With r²SCAN, we obtain for tetragonal LaRh2As2 (P4/nmm, tetragonal) a volume of the unit cell of 185.9 Å³ and a number of atoms in the cell of 10.
With LDA, we obtain for orthorhombic RbAg2F3 (Immm, orthorhombic) a volume of the unit cell of 188.1 Å³ and a number of formula units Z of 2.
Calculations on tetragonal CdPbBi2 (P-4m2, tetragonal) with PBE yield a unit cell volume of 125.7 Å³ and a number of formula units Z of 1.
Calculations on orthorhombic Cr3Ir13 (Amm2, orthorhombic) with PET-OMat-S (machine-learned potential) yield a unit-cell volume of 450.0 Å³ and a number of atoms in the cell of 32.
Calculations on Mo (Im-3m) with revPBE yield a unit cell volume (2 atoms) of 31.96 Å³.
With r²SCAN, we obtain for hexagonal Li5BCH2 (P-6m2, hexagonal) a cell volume V (Z = 1) of 89.91 Å³.
With HSEsol, we obtain for tetragonal Ag2CuAsSe4 (I-4, tetragonal) a unit cell volume of 377.4 Å³ and a number of atoms in the cell of 16.
With r²SCAN, we obtain for Ca2AgSbO6 (P21/c) a volume of the unit cell (20 atoms) of 262.0 Å³ and a volume per atom of 13.10 Å³.
With r²SCAN, we obtain for monoclinic SrHoNiH5 (P21/m, monoclinic) a volume of the unit cell (16 atoms) of 175.4 Å³ and a volume per atom of 10.96 Å³.
With r²SCAN, we obtain for tetragonal KV4O8 (I4/m, tetragonal) a volume of the unit cell of 287.6 Å³, a number of atoms in the cell of 26 and a volume per atom of 11.06 Å³.
Calculations on cubic MgSn3Se4 (Pm-3m, cubic) with WC yield a unit cell volume of 206.4 Å³ and a number of formula units Z of 1.
Calculations on pyrite-type NiS2 with MACE-MPA-0 (machine-learned potential) yield a unit cell volume (Z = 4) of 176.9 Å³ and a volume per atom of 14.74 Å³.
With r²SCAN, we obtain for Ba2P6O17 (P21/c) a cell volume V of 909.0 Å³ and a number of atoms in the cell of 50.
With r²SCAN, we obtain for tetragonal Sr2Ta5O9 (P4/mmm, tetragonal) a cell volume of 205.9 Å³, a number of formula units Z of 1 and a volume per atom of 12.87 Å³.
With r²SCAN, we obtain for FeRuAl4 (Cmmm) a volume of the unit cell (12 atoms) of 157.7 Å³.
Calculations on monoclinic BiSbTe3 (P21/m, monoclinic) with PBE+D3(BJ) yield a unit cell volume of 326.5 Å³ and a number of formula units Z of 2.